First-principles data

Ca2RhPt3Sb4 (P-4m2), 121Sb Mössbauer spectrum by DFT (r2SCAN) → mean isomer shift against InSb 0.76 mm/s
BiSbAs (Cm), 121Sb Mössbauer spectrum by r2SCAN+rVV10 → mean isomer shift against InSb -2.52 mm/s
(O2)Sb(Cl2)F6 (P-1), 121Sb Mössbauer spectrum by r2SCAN+rVV10 → mean isomer shift against InSb 9.93 mm/s